Calculated properties

1. melt-quenched amorphous Al₂₅Ti₁₂.₅O₆₂.₅: r2SCAN+rVV10 (remark: a learned potential made the glass; this method failed its lab check; its conductivities tend to be low) Allen-Feldman thermal conductivity at 300 K 1.39 W/(m K), thermal diffusivity at 300 K 0.543 mm²/s
2. melt-quenched amorphous Si₀.₅₉Al₀.₄₁O₀.₅₆₈N₀.₈₁₈: r2SCAN+rVV10 (remark: a learned potential made the glass; this method failed its lab check; its conductivities tend to be low) Allen-Feldman thermal conductivity at 300 K 1.32 W/(m K), thermal diffusivity at 300 K 0.606 mm²/s
3. melt-quenched amorphous Ge₈S₅₀Te₄₂: r2SCAN+rVV10 (remark: a learned potential made the glass; this method failed its lab check; its conductivities tend to be low) Allen-Feldman thermal conductivity at 300 K 0.141 W/(m K), thermal diffusivity at 300 K 0.112 mm²/s
4. melt-quenched amorphous As₁₉Ge₉S₇₂: r2SCAN+rVV10 (remark: a learned potential made the glass; this method failed its lab check; its conductivities tend to be low) Allen-Feldman thermal conductivity at 300 K 0.172 W/(m K), thermal diffusivity at 300 K 0.125 mm²/s
5. melt-quenched amorphous 65.4SiO₂–15.1B₂O₃–10.7P₂O₅–8.8ZnO (mol%): r2SCAN+rVV10 (remark: a learned potential made the glass; this method failed its lab check; its conductivities tend to be low) Allen-Feldman thermal conductivity at 300 K 0.727 W/(m K), thermal diffusivity at 300 K 0.427 mm²/s
6. melt-quenched amorphous 25Ta₂O₅–38.7BaO–21.2TiO₂–15GeO₂ (mol%): r2SCAN+rVV10 (remark: a learned potential made the glass; this method failed its lab check; its conductivities tend to be low) Allen-Feldman thermal conductivity at 300 K 0.557 W/(m K), thermal diffusivity at 300 K 0.268 mm²/s
7. amorphous Si88Ca12 oxynitride with 51% N: r2SCAN+rVV10 (remark: a learned potential made the glass; this method failed its lab check; its conductivities tend to be low) Allen-Feldman thermal conductivity at 300 K 1.04 W/(m K), thermal diffusivity at 300 K 0.541 mm²/s
8. melt-quenched amorphous 54GeO₂–26SiO₂–20TiO₂ (mol%): r2SCAN+rVV10 (remark: a learned potential made the glass; this method failed its lab check; its conductivities tend to be low) Allen-Feldman thermal conductivity at 300 K 0.679 W/(m K), thermal diffusivity at 300 K 0.365 mm²/s
9. amorphous Hf76Zr17Y7 oxynitride with 47% N: r2SCAN+rVV10 (remark: a learned potential made the glass; this method failed its lab check; its conductivities tend to be low) Allen-Feldman thermal conductivity at 300 K 0.815 W/(m K), thermal diffusivity at 300 K 0.337 mm²/s
10. melt-quenched amorphous 64.7SiO₂–19.8Al₂O₃–15.6CaO (mol%): r2SCAN+rVV10 (remark: a learned potential made the glass; the cells have voids; this method failed its lab check; its conductivities tend to be low) Allen-Feldman thermal conductivity at 300 K 0.910 W/(m K), thermal diffusivity at 300 K 0.484 mm²/s
11. amorphous Si81La19 oxynitride with 16% N: r2SCAN+rVV10 (remark: a learned potential made the glass; this method failed its lab check; its conductivities tend to be low) Allen-Feldman thermal conductivity at 300 K 0.762 W/(m K), thermal diffusivity at 300 K 0.415 mm²/s
12. melt-quenched amorphous Si₀.₇₃Mg₀.₂₇O₀.₃₉₉N₀.₈₈₈: r2SCAN+rVV10 (remark: a learned potential made the glass; this method failed its lab check; its conductivities tend to be low) Allen-Feldman thermal conductivity at 300 K 1.27 W/(m K), thermal diffusivity at 300 K 0.583 mm²/s